According to SevenNet-0 (machine-learned potential), AlCa$_{3}$O in Pm-3m, cubic has a unit-cell volume of 113.6 Å³ and a number of formula units Z of 1.